Calculated properties

We ran vdW-DF3-opt1 on an ultrathin sheet of HfPt2S6 (space group R-3, rhombohedral) (1L) and found that its cleavage energy is 0.30 J/m2.